Calculated properties

[PBEsol+DMFT] Ru₂Cu₂Co in No. 71: electronic heat capacity coefficient γ = 29.965 mJ/(mol K²)